Task: estimate the GGA-PBEsol result for Pt3Al [Pm-3m].
Answer: lowest optical phonon at the zone centre (negative if imaginary) 103.5 cm⁻¹

Task: estimate the r²SCAN result for Al4Pt2Rh [R-3m].
Answer: interband ε2 (3 eV) 7.0 and interband ε2 (5 eV) 8.0

Q: What does r²SCAN give for Ti3Ta2Ge3 [P63/mcm]?
A: The colour CIELAB (L*) is 77, the colour CIELAB (a*) is -1, the colour CIELAB (b*) is 6 and the colour CIELAB (C*) is 6.

Task: estimate the r²SCAN+U result for ZnFeF5·2H2O [Imma].
Answer: highest phonon frequency 3680 cm-1, highest longitudinal phonon frequency at gamma 3680 cm-1, mean phonon frequency 720 cm-1, Debye temperature of the mean phonon frequency 1382 K, widest phonon gap 1876 cm-1 and zero point energy 133.9 meV/atom

Task: estimate the HSE result for substitutional Pt on the In site in amorphous O0.5714In0.1429Ga0.1429Zn0.1429 (arithmetic mean over sites) (remark: this method missed its lab check; a learned potential made the glass).
Answer: vertical level above valence band (charge 0 to +1) 0.44 eV, vertical level below conduction band (charge 0 to +1) 2.25 eV, vertical level above valence band (charge -1 to 0) 1.08 eV, vertical level below conduction band (charge -1 to 0) 1.61 eV, vertical level above valence band (charge -2 to -1) 1.51 eV and vertical level below conduction band (charge -2 to -1) 1.23 eV

Task: estimate the SG4 result for cubic barium zirconate (shear strain of +3% between the [110] and [001] directions).
Answer: lowest optical phonon at the zone centre (negative if imaginary) 76.63 cm⁻¹, mean electronic relative permittivity 4.943 and long-wavelength refractive index (mean over directions) 2.223
In experiments on unstrained BaZrO3 (Pm-3m), the electronic permittivity is 4.

Task: estimate the r²SCAN+rVV10 with HSE06 band edges result for a Cs_{i} center in CsOH·3H2O [P21/c].
Answer: transition level above valence band (+1/0) 6.39 eV and transition level below conduction band (+1/0) 0.12 eV

Q: What does r²SCAN give for Zr2Fe2Si2C [C2/m]?
A: The log moment slope with log volume is 1.27 and the hydrostatic bulk modulus is 166 GPa.